Formula  Symmetry  Case  Theory  Remark  Result
tetragonal SrNiSn3  #107  isolated S solute atom  r²SCAN  it replaces Sn; with a chemical potential of -0.03 eV for the replaced atom  solution energy relative to the elemental solute -1.26 eV
orthorhombic Ru3IrO8  #71  isolated Sn solute atom  r²SCAN  it replaces Ru; with a chemical potential of -1.38 eV for the replaced atom  solution energy relative to the elemental solute -2.74 eV
SrCo2Ge2  I4/mmm  dilute P solute  r²SCAN  it replaces Ge; with a chemical potential of -0.37 eV for the replaced atom  solution energy relative to the elemental solute -1.50 eV
hexagonal close-packed Zr  -  isolated Ga solute atom  r²SCAN  it replaces Zr  solution energy relative to the elemental solute -0.94 eV; solution energy at the solubility limit 0.64 eV; volume change -10.9 Å³ per solute atom; strongest impurity–vacancy binding energy (vacancy on a neighbouring site) 0.05 eV
cubic ScAg2Al  #225  isolated P solute atom  r²SCAN  it replaces Ag; with a chemical potential of -0.07 eV for the replaced atom  solution energy relative to the elemental solute -0.68 eV
NiPtSi2  P21/m  dilute As solute  r²SCAN  it replaces Si; with a chemical potential of -0.37 eV for the replaced atom  solution energy relative to the elemental solute 0.46 eV
monoclinic V5Se4  #12  isolated Mn solute atom  r²SCAN  it replaces V; with a chemical potential of 0.0 eV for the replaced atom  solution energy relative to the elemental solute 0.27 eV
LuNi4B  P6/mmm  dilute O solute on B's site  r²SCAN  with a chemical potential of -1.17 eV for the replaced atom  solution energy relative to the elemental solute -0.68 eV